Simulation summary

ThPtAl4Ge2 in R-3m; DFT (r2SCAN); absorption cross section per particle volume (C_abs/V) for a small sphere immersed in water, 400 to 700 nm: 13 μm²/μm³; absorption cross section per particle volume (C_abs/V) for a small sphere immersed in water, 700 to 1350 nm: 5.2 μm²/μm³
Sr3SiO in Imma; r2SCAN + spin-orbit coupling (remark: The undoped crystal's own electrons and holes change the coefficient by 10 μV/K or more up to 10¹⁸ per cm³ at 600 K and up to 10¹⁹ at 900 K, and the second set's often at heavier doping and lower temperature too. Those values hang on the gap, and on giving electrons and holes the same relaxation time. r2SCAN usually makes a gap too narrow. HSE06 gives these bands a gap of 0.58 eV); undoped c-axis Seebeck coefficient at 300 K: 65 μV/K; undoped c-axis Seebeck coefficient at 600 K: 15 μV/K; undoped c-axis Seebeck coefficient at 900 K: 9 μV/K
CrPS3 in Pnma; r2SCAN+rVV10; convex hull distance ΔE_hull: 95 meV atom⁻¹; atomization energy per atom: 3.87 eV/atom; density ρ: 3.05 g/cm3
Y4RuRh in I41/amd; DFT (r2SCAN); number of electrons in occupied 4d states per Y atom: 1.9; occupied Y 4d band center relative to the Fermi level: -1.92 eV; number of electrons in occupied 4d states per Ru atom: 7.6; occupied Ru 4d band center relative to the Fermi level: -1.96 eV; number of electrons in occupied 4d states per Rh atom: 8.5; occupied Rh 4d band center relative to the Fermi level: -2.71 eV
Zn5Al in P4/mmm; DFT (r2SCAN); shortest Zn–Zn distance: 2.71 Å; shortest Al–Al distance: 2.76 Å
NbMoSe3Te in Pmn21; HSE06+D3(BJ); electronic density of states near the Fermi level (within about 0.4 eV): 0.484 states/eV per atom
Y2MoO6 in C2/c, neutral Mo vacancy, Mo-rich; DFT (r2SCAN); ΔM_tot: 0.0 μB
AgIrF6 in C2/m; DFT (r2SCAN); net spin moment: 0.00 μB per atom